First-principles data

crystal & symmetry & functional & cell volume V (Z = 2) [Å³] \\
\hline
orthorhombic HfSnSi$_{2}$O$_{8}$ & Cmmm & SevenNet-l3i5 (machine-learned potential) & 246.3 \\